DFT results

r²SCAN+U run on LaCeBr₅ (P2₁/m, no. 11) finished: average Bader charge of La = 1.83 e, average Bader charge of Ce = 1.71 e, average Bader charge of Br = -0.71 e
r²SCAN+rVV10 run on Ba₆Se₅S (C2/m, no. 12) finished: average Bader charge of Ba = 1.44 e, average Bader charge of Se = -1.44 e, average Bader charge of S = -1.48 e
r²SCAN run on Li₂PuN₂ (P-3m1, no. 164) finished: average Bader charge of Li = 0.85 e, average Bader charge of Pu = 1.95 e, average Bader charge of N = -1.83 e
r²SCAN+rVV10 run on LiAsI₄ (C2/c, no. 15) finished: average Bader charge of Li = 0.90 e, average Bader charge of As = 0.65 e, average Bader charge of I = -0.39 e